According to MACE-MPA-0 (machine-learned potential), monoclinic Ag2CO3 (at 7.5 GPa) has a lowest Γ-point phonon frequency excluding acoustic modes (imaginary reported as negative) of 23.31 cm-1.
According to GGA-PBEsol, Nb2RuAl3 (R-3m, #166) has a lowest Γ-point phonon frequency excluding acoustic modes (imaginary reported as negative) of 81.31 cm-1, a phonon-limited basal-plane resistivity at room temperature of 48.85 μΩ-cm, a c-axis ρ_e-ph at room temperature of 48.32 μΩ-cm, an electron-phonon coupling parameter of 0.711 and a mean free path of electrons at room temperature of 2.805 nm.
At the r²SCAN+D3(BJ)-ATM level, K4AgCl5 (R-3m, #166) shows a lowest Γ-point phonon frequency excluding acoustic modes (imaginary reported as negative) of 42.75 cm-1, an average high-frequency dielectric constant of 2.566, a mean long-wavelength refractive index of 1.602 and a double refraction (n_e − n_o) of -0.044.
According to BLYP, CaPbF6 (Fm-3m) (at 2 GPa) has a lowest Γ-point phonon frequency excluding acoustic modes (imaginary reported as negative) of -54.15 cm-1, an average high-frequency dielectric constant of 2.089, a mean long-wavelength refractive index of 1.446 and a double refraction (n_e − n_o) of 0.000.
At the r²SCAN level, MoPt8 (I4/mmm, #139) shows a lowest Γ-point phonon frequency excluding acoustic modes (imaginary reported as negative) of 80.84 cm-1.
According to SevenNet-0 (machine-learned potential), PbCd2ZnSe4 (Pm, #6) (under biaxial strain of -1.2% in the (001) plane) has a lowest Γ-point phonon frequency excluding acoustic modes (imaginary reported as negative) of 16.24 cm-1.
According to r²SCAN, Mn4TlAl (Cmmm, #65) has a lowest Γ-point phonon frequency excluding acoustic modes (imaginary reported as negative) of 114.8 cm-1.
At the SevenNet-l3i5 (machine-learned potential) level, HgTlN3O6 (R3, #146) shows a lowest Γ-point phonon frequency excluding acoustic modes (imaginary reported as negative) of 20.59 cm-1.
At the PET-MAD-S 1.6 (machine-learned potential) level, SrAuAs (P-6m2, #187) (keeping the SrAuP lattice) shows a lowest Γ-point phonon frequency excluding acoustic modes (imaginary reported as negative) of 47.80 cm-1.
At the GGA-PBEsol level, Ba3Ga2O6 (I4/mmm) shows a lowest Γ-point phonon frequency excluding acoustic modes (imaginary reported as negative) of 64.77 cm-1, an average high-frequency dielectric constant of 4.734 and a mean long-wavelength refractive index of 2.176.
According to GGA-PBEsol, ordered Cs0.5K0.5LiTe (P4mm, #99) has a lowest Γ-point phonon frequency excluding acoustic modes (imaginary reported as negative) of 56.74 cm-1, an average high-frequency dielectric constant of 4.680, a mean long-wavelength refractive index of 2.163 and a double refraction (n_e − n_o) of -0.091.
According to GGA-PBEsol, La2AgAuIn2Ga4 (C2, #5) (under biaxial strain of -0.8% in the (001) plane) has a lowest Γ-point phonon frequency excluding acoustic modes (imaginary reported as negative) of 45.38 cm-1.
According to r²SCAN, CsAcF4 (P4/mmm) (+1% uniaxial strain along [001]) has a lowest Γ-point phonon frequency excluding acoustic modes (imaginary reported as negative) of 61.43 cm-1, an average high-frequency dielectric constant of 2.261, a mean long-wavelength refractive index of 1.504 and a double refraction (n_e − n_o) of -0.010.
At the rVV10 level, HfZr2Se3Te3 (P3m1, #156) shows a lowest Γ-point phonon frequency excluding acoustic modes (imaginary reported as negative) of 19.03 cm-1.
At the GGA-PBEsol level, ordered Sn1.5Si0.5Pb3 (R3m, #160) shows a lowest Γ-point phonon frequency excluding acoustic modes (imaginary reported as negative) of 15.11 cm-1.
At the LDA level, ZrTeHI (R3m, #160) shows a lowest Γ-point phonon frequency excluding acoustic modes (imaginary reported as negative) of 97.25 cm-1.
At the SevenNet-0+D3(BJ) (machine-learned potential) level, Al4GeHfO10 (Amm2, #38) shows a lowest Γ-point phonon frequency excluding acoustic modes (imaginary reported as negative) of 117.0 cm-1.
At the rVV10 level, CdSnGe2O6 (R3, #146) (remark: doubtful: it relaxed to a cell whose proportions differ from the given one's by over 8%) shows a lowest Γ-point phonon frequency excluding acoustic modes (imaginary reported as negative) of 81.27 cm-1.
According to HSEsol, ordered Al0.5In0.5P0.25As0.25Sb0.5 (Fmm2, #42) has a lowest Γ-point phonon frequency excluding acoustic modes (imaginary reported as negative) of 64.17 cm-1.
At the GGA-PBEsol level, CdSnO2 (I-42d, #122) (keeping the CdZnO2 lattice) shows a lowest Γ-point phonon frequency excluding acoustic modes (imaginary reported as negative) of -194.2 cm-1.
At the PET-OMat-S (machine-learned potential) level, Li2AgIrCl6 (P-3m1) shows a lowest Γ-point phonon frequency excluding acoustic modes (imaginary reported as negative) of -54.07 cm-1.
At the GGA-PBEsol level, LuScO2S (P4mm, #99) shows a lowest Γ-point phonon frequency excluding acoustic modes (imaginary reported as negative) of 120.2 cm-1, an average high-frequency dielectric constant of 5.126, a mean phonon thermal conductivity κ_ph at a temperature of 300 K of 8.940 W/mK, a κ_lat ⊥ c at room temperature of 9.965 W/mK, an isotropic average of the lattice thermal conductivity tensor at room temperature in the absence of isotopic disorder of 8.953 W/mK and a mean long-wavelength refractive index of 2.264.
At the optPBE-vdW level, Sr2GeI6 (R-3m) shows a lowest Γ-point phonon frequency excluding acoustic modes (imaginary reported as negative) of -41.03 cm-1.
According to GGA-PBEsol, HfPtPdZn (I-4m2) has a lowest Γ-point phonon frequency excluding acoustic modes (imaginary reported as negative) of 113.2 cm-1.